Simulation summary

| crystal | symmetry | method | unit cell volume [Å³] | number of formula units Z |
|---|---|---|---|---|
| InAlS2 | Cm | PBEsol | 374.1 | 4 |